Simulation summary

| Formula | Symmetry | Method | Remark | Magnetic moment [μB per formula unit] |
|---|---|---|---|---|
| CsPb$_2$Pd$_3$Tl$_3$ | P$\bar{3}$m1 | r²SCAN | - | 0.00 |
| B$_6$CdHfO$_{18}$Sr$_6$ | R$\bar{3}$ | r²SCAN | - | 0.00 |
| CrLaSrO₄ | I4mm | r2SCAN+U | - | 0.00 |
| I$_2$Nb$_4$O$_9$ | C2/m | r2SCAN+rVV10 | - | 0.00 |
| CoNb | Pm$\bar{3}$m | LDA | - | 0.00 |
| CoHU | Cmcm | r²SCAN | - | 0.00 |
| CrCu$_4$ | I4/m | PBEsol+SOC | another spin order may be lower | 3.28 |
| Br$_4$Y$_3$ | P2$_1$/m | r2SCAN+rVV10 | the magnetic order is undecided | 0.00 |
| GaS$_4$Sb | P2/m | vdW-DF3-opt2 | - | 0.00 |
| GaNiTe$_2$ | Pc | r2SCAN+rVV10 | - | 0.00 |
| CrO$_6$SnY | Cc | r2SCAN+U | - | 1.00 |
| GeInMn$_2$ | P4/mmm | AM05 | another spin order may be lower | 3.76 |
| CoFe$_2$Ge$_2$Mn | P3m1 | vdW-DF-cx | another spin order may be lower | 4.01 |
| Al$_2$BMn | Pmmm | r²SCAN | - | 0.00 |
| HgS$_2$Tl$_2$ | P$\bar{1}$ | r2SCAN+rVV10 | - | 0.00 |
| orthorhombic dicobalt silicide | - | PBEsol | - | 0.43 |
| Ti5VGe12 | F222 | r²SCAN | - | 0.00 |
| FePdTa$_3$ | Cmme | r²SCAN | another spin order may be lower | 1.83 |
| TlGe3AsSe5 | P1 | r2SCAN+rVV10 | - | 0.00 |
| MnV | P$\bar{6}$m2 | PBEsol | another spin order may be lower | 1.41 |
| CsLaO$_2$ | P6$_3$/mmc | r2SCAN+rVV10 | - | 0.00 |
| AlBeCoO$_4$ | Pnma | r2SCAN+U | - | 0.00 |
| F$_6$Na$_2$NiSr | P2$_1$/c | r²SCAN | the magnetic order is undecided | 2.0 |
| CuIrLa$_2$O$_6$ | C2/m | r²SCAN | - | 0.00 |